DFT results

| crystal | symmetry | case | theory | remark | result |
|---|---|---|---|---|---|
| YWB$_4$ | Pbam, no. 55 | $\mathrm{V_{Y}}$ defect, at the defect's most favorable μ limit | r2SCAN with HSE06 band edges | further charges may be stable | formation energy at the VBM for charge state -2 4.52 eV; formation energy at the VBM for charge state -3 5.01 eV |
| SrGa4S7 | Pmn21 | - | DFT-HSE06 | - | calculated band gap 3.77 eV |
| K$_7$LiSi$_8$ | Pa-3, no. 205 | - | DFT-HSE06 | - | calculated band gap 2.30 eV |
| RuAsTe | P21/c | - | G0W0 from r2SCAN (with r2SCAN's spin-orbit coupling added) | - | calculated direct QP gap (G₀W₀+SOC) 1.58 eV; lowest direct bandgap relative to the fundamental bandgap (one-shot GW with spin-orbit interaction) 0.26 eV |